Calculated properties

SrCaHf2O6 (Imm2), holes; r2SCAN with spin–orbit coupling; Seebeck coefficient α for a doping density of 1e+18/cm³ at 900 K: 865 μV K⁻¹; Seebeck coefficient α for a doping density of 1e+19/cm³ at 900 K: 666 μV K⁻¹; Seebeck coefficient α for a doping density of 1e+20/cm³ at 900 K: 469 μV K⁻¹; Seebeck coefficient α for a doping density of 1e+21/cm³ at 900 K: 277 μV K⁻¹
In0.875Ga0.125As0.625P0.375/InP, (001) orientation, at the in-plane lattice constant of InP; HSE06 with spin–orbit coupling; conduction band lineup (InP measured from In0.875Ga0.125As0.625P0.375): 0.296 eV; valence band lineup (In0.875Ga0.125As0.625P0.375 measured from InP): 0.359 eV; calculated band gap of In0.875Ga0.125As0.625P0.375: 0.729 eV; calculated band gap of InP: 1.384 eV
Nb-Ga compound Nb4Ga3 (#191); DFT-HSE06; density of electronic states g(E) within roughly 0.2 eV on either side of the Fermi level: 0.471 states/eV per atom
hexahydroborite (Ca[B(OH)4]2·2H2O), holes; HSE06 with spin–orbit coupling; highest power factor normalised by the relaxation time at room temperature: 7.5 ×10¹⁰ W/(m K² s); highest power factor normalised by the relaxation time at 600 K: 11 ×10¹⁰ W/(m K² s); highest power factor normalised by the relaxation time at 900 K: 11 ×10¹⁰ W/(m K² s)
RaMnO2 (P3121); r2SCAN+U shifted to the HSE06 gap; refractive index extrapolated to infinite wavelength: 2.02; clamped-ion dielectric permittivity ε(∞): 4.08; refractive index at a wavelength of 589 nm: 2.10; Δn (long-wavelength limit): 0.028; double refraction for 589 nm light: 0.037; threshold energy for direct absorption of 1 per micrometer: 2.79 eV
ordered Mg0.5Hg0.5O (#166); DFT-r2SCAN; frequency of the lowest Γ-point optical mode (negative values denote imaginary frequencies): 129.5 cm-1
Pb2(HF2)(PF6)F2 (#2), holes; r2SCAN with spin–orbit coupling; highest power factor normalised by the relaxation time at room temperature: 7.5 ×10¹⁰ W/(m K² s); highest power factor normalised by the relaxation time at 600 K: 13 ×10¹⁰ W/(m K² s); highest power factor normalised by the relaxation time at 900 K: 15 ×10¹⁰ W/(m K² s)
zirconium niobium boride ZrNb2B4 (#71); DFT-r2SCAN; number of electrons in occupied 4d states per Zr atom: 3.0; occupied Zr 4d band center relative to the Fermi level: -3.80 eV; number of electrons in occupied 4d states per Nb atom: 4.1; occupied Nb 4d band center relative to the Fermi level: -3.03 eV; number of electrons in occupied 2p states per B atom: 2.5; occupied B 2p band center relative to the Fermi level: -4.49 eV
HfH2Te (#160), at 300 K; DFT-r2SCAN; median mean free path Λ of thermal energy carriers: 28 nm; thermal-conductivity-weighted median phonon group velocity: 2.3 km s⁻¹; median τ_ph (heat carriers): 9.9 ps
scandium copper sulfide Sc5CuS8 (#216); DFT-PBEsol; frequency of the lowest Γ-point optical mode (negative values denote imaginary frequencies): 88.47 cm-1; refractive index difference n_e − n_o: 0.000
NiZn2As2Br2 (P-3m1); r2SCAN+rVV10 (remark: the magnetic order is undecided); maximum local magnetic moment: 0.20 Bohr magnetons; μ_0M_s: 0.00 T; abs((N_↑ − N_↓)/(N_↑ + N_↓)) at E_F: 0.00 %; energy change from FM to the most stable non-FM ordering: -1.3 meV per magnetic atom
zirconium selenide ZrSe (#129); DFT-PBEsol (remark: without LO-TO splitting); highest Γ-point phonon frequency: 219 cm-1
PdAl3Bi3 (I4mm); DFT-HSE06; formation energy: -0.1 eV/atom
ordered Sr0.5Ca0.5As (#189); HSE06 with spin–orbit coupling; Seebeck coefficient along a at zero doping and T = 300 K: 829 μV K⁻¹; Seebeck coefficient along a at zero doping and T = 600 K: 511 μV K⁻¹; Seebeck coefficient along a at zero doping and T = 900 K: 398 μV K⁻¹; intrinsic c-axis thermopower at room temperature: -834 μV K⁻¹; intrinsic c-axis thermopower at 600 K: -522 μV K⁻¹; intrinsic c-axis thermopower at 900 K: -402 μV K⁻¹
InAlN₂ (Pmc2₁, orthorhombic), Pr dopant on an In site; r2SCAN with HSE06 band edges (remark: 4f levels left out); donor level (+1/0) above E_v: 0.16 eV; donor ionization energy (+1/0): 2.34 eV
CuScSb2S5 (#36); r2SCAN+rVV10; bulk modulus: 33 GPa
Ta-Ru-Ga compound TaRu3Ga2 (#123); DFT-r2SCAN; volume-normalized absorption cross section of a small nanosphere in water (400–700 nm): 8.0 μm²/μm³; volume-normalized absorption cross section of a small nanosphere in water (700–1350 nm): 5.3 μm²/μm³
Mg2IrIn3 (P63/mmc); DFT-r2SCAN; ⟨q_Bader⟩(Mg): 1.52 e; ⟨q_Bader⟩(Ir): -1.89 e; ⟨q_Bader⟩(In): -0.38 e
InPSe3S (#1); r2SCAN+rVV10 and r2SCAN (remark: signs depend on the cell's orientation); piezo constant e11: 0.04 C m⁻²; piezo constant e12: 0.06 C m⁻²; piezo constant e13: 0.04 C m⁻²; piezo constant e14: 0.02 C m⁻²; piezo constant e15: -0.02 C m⁻²; piezo constant e16: 0.02 C m⁻²
Ba4AuGa (P4/mmm); r2SCAN+rVV10; Ga-site μ_spin magnitude (incl. SOC): 0.19 Bohr magnetons; total spin moment M_spin with spin–orbit coupling (SOC): 1.03 μB per formula unit
thallium ytterbium zinc chloride TlYbZnCl7 (#2); DFT-r2SCAN (remark: the magnetic order is undecided); maximum local magnetic moment: 0.87 Bohr magnetons; energy change from FM to the most stable non-FM ordering: -2 meV per magnetic atom
francium manganese oxide FrMn4O8 (#12); r2SCAN+U; electron effective mass m_n* (density of states): 6.7 mₑ; N_C (300 K): 4.4e+20 cm^-3; energy distance to the next-lowest conduction band with the same spin orientation: 0.04 eV; energy of the opposite-spin conduction band minimum above the CBM: 0.17 eV; hole effective mass m_h*: 1.5 mₑ; valence-band density-of-states effective mass: 1.2 mₑ
ZrNbO4F (#17), electrons; HSE06 with spin–orbit coupling; Seebeck coefficient α for a doping density of 1e+18/cm³ at room temperature: -660 μV K⁻¹; Seebeck coefficient α for a doping density of 1e+19/cm³ at room temperature: -462 μV K⁻¹; Seebeck coefficient α for a doping density of 1e+20/cm³ at room temperature: -267 μV K⁻¹; Seebeck coefficient α for a doping density of 1e+21/cm³ at room temperature: -98 μV K⁻¹
Hf-Co-In compound Hf2CoIn (#12); r2SCAN, for the best-conducting or the mean polarisation (remark: above a zero of ε1 at 2.19 eV that is too damped to count); ħω_p of the lowest plasmon (most conductive polarisation or polarisation average): 15.71 eV
strontium manganese nitride SrMn2N3 (#63), -0.75% biaxial strain in the (010) plane; DFT-PBEsol; density of electronic states g(E) within roughly 0.4 eV on either side of the Fermi level: 0.583 states/eV per atom; strain-induced change in total energy: 1.423 meV/atom; direction-averaged in-plane stress σ_ip (positive for tension): -1.746 GPa
Ca4LaO(BO3)3 (Cm); DFT-r2SCAN; formation energy: -3.2 eV/atom
Mn6Si2B (P-62m); DFT-r2SCAN; pressure dependence ∂ν_i/∂P of the highest-frequency vibration: 5.8 cm-1/GPa; Grüneisen parameter γ_i of the highest-wavenumber mode: 1.34; min. Grüneisen γ (modes ≥ 50 cm-1): 0.86; K_0: 138 GPa
tantalum vanadium sulfide TaVS4 (#12); HSEsol; magnetic moment: 0.3 μB per atom
SrNiIn4 (Cmcm), (150) surface, no spin; DFT-r2SCAN; surface energy γ: 0.8 J/m^2
Ca-Pd-Zn compound Ca8Pd2Zn (#8); DFT-r2SCAN; density of states at the Fermi level: 0.74 per eV per atom
Ta-Fe-Co-Cu compound Ta2FeCoCu4 (#65); DFT-HSE06; formation energy: 0.3 eV/atom
barium zirconium oxide Ba3Zr2O7 (#139); DFT-r2SCAN; band-gap shift per unit pressure: 17.0 meV/GPa; calculated volume deformation potential of the band gap a_V: -2.22 eV; calculated direct-gap volume deformation potential a_V: -0.90 eV; bulk modulus (K): 130 GPa